Calculated properties

## rhombohedral Ba4NiO6 (#167), 600 K
r2SCAN+U results
lattice thermal conductivity along the a axis within a single 100 nm grain: 1.3 W/m-K
intragranular κ_lat along the b axis (grain size 100 nm): 1.3 W/m-K
c-axis κph within one 100 nm crystallite: 1.5 W/m-K